Na2SnP4O12 [P4/n]
functional: DFT-r2SCAN
magnetic moment per formula unit: 0.00 μB

famatinite Cu3SbS4 [I-42m]
functional: r2SCAN+rVV10
magnetic moment: 0.00 μB/formula unit

WCoRh7 [#42]
functional: r2SCAN+rVV10
remark: another spin order may be lower
total magnetic moment per formula unit: 1.45 Bohr magnetons

Na2ScFeO4 [#10]
functional: DFT-PBEsol
remark: other calculations of this phase find no net moment
total magnetic moment: 4.99 μB/formula unit